{"formula": "NaYCoWO6", "sg": "No. 4", "xc": "r2SCAN+U", "E(lowest collinear) − E(spin spiral) [meV per magnetic atom]": 0.0, "fraction of the spin-twist energy cost canceled by competing exchange interactions [%]": 5, "canting angle from collinear alignment of the spin spiral's closest spins that rotate relative to each other [°]": 0.00, "spin-spiral twist rate q [° per nm]": 0}
{"formula": "CrMo2F9", "sg": "No. 63", "xc": "r2SCAN+U", "E(lowest collinear) − E(spin spiral) [meV per magnetic atom]": 0.0, "spin-spiral twist rate q [° per nm]": 0, "canting angle from collinear alignment of the spin spiral's closest spins that rotate relative to each other [°]": 0.00}